Simulation summary

Crystal  Space group  Case  Method  Remark  Result
Ca2ClO4V  Pbcm  Pm substituting for Ca (Pm_{Ca}), site 4c at 0.12 0.25 0  r²SCAN with HSE06 band edges  further charges may be stable  full width at half maximum of the emission band at 300 K for hole capture at charge 0 0.61 eV
Lu2O5Si  P2_1/c  Mg substituting for Lu (Mg_{Lu}), site 4e at 0.03 0.12 0.23  r²SCAN with HSE06 band edges  further charges may be stable  PL band width W(300 K) for electron capture by the 0 state 0.74 eV